| Formula | Space group | Theory | Result |
|---|---|---|---|
| Au2 Co2 Hf1 Ti3 | #8 | GGA-PBEsol | cell volume 493.4 Å³; number of formula units Z 4; volume per atom 15.42 Å³ |
| Ba11 Bi4 Te5 | #9 | r²SCAN+rVV10 | unit cell volume (Z = 4) 3436 Å³ |
| Ba3 N3 Si1 | #148 | GGA-PBEsol | volume of the conventional unit cell (hexagonal axes) 910.4 Å³; number of atoms in the cell 42; volume per atom 21.68 Å³ |
| Ag2 Se4 W1 | #121 | vdW-DF-cx | cell volume V (14 atoms) 362.5 Å³; volume per atom 25.89 Å³ |
| Bi4 Sb2 Se9 | #8 | rev-vdW-DF2 | volume of the unit cell 851.4 Å³; number of formula units Z 2; volume per atom 28.38 Å³ |
| Cr2 S6 V1 | #162 | rVV10 | unit cell volume 160.9 Å³; number of formula units Z 1 |
| Cu1 Ge1 Ni1 Ru1 | #216 | r²SCAN | cell volume 196.2 Å³; number of atoms in the cell 16 |
| PbZn2Te3 | Imm2 | LDA | cell volume (12 atoms) 384.7 Å³ |
| N2 Y3 | #62 | r²SCAN | volume of the conventional unit cell 365.8 Å³; number of formula units Z 4; volume per atom 18.29 Å³ |
| Co5Ni3Si4 | Pm | GGA-PBEsol | cell volume 124.6 Å³; number of atoms in the cell 12 |
| α′-Ag$_{3}$In | #221 | HSE12 | unit cell volume (Z = 1) 74.48 Å³ |
| Ti2NbMo5 | I4/mmm | GGA-PBEsol | volume of the unit cell 248.0 Å³; number of atoms in the cell 16 |
| TiMo3S6Te2 | P3m1 | rVV10 | unit cell volume (12 atoms) 246.3 Å³ |
| Pd3 Pt3 Ta2 | #47 | SevenNet-0 (machine-learned potential) | conventional cell volume (Z = 1) 126.5 Å³ |
| Li1 Na1 Te1 | #129 | MACE-MPA-0+D3(BJ) (machine-learned potential) | cell volume (Z = 2) 140.5 Å³ |
| Er8 Eu7 Te16 Ti1 | #166 | r²SCAN+rVV10 | unit cell volume (hexagonal axes, 96 atoms) 2878 Å³; volume per atom 29.98 Å³ |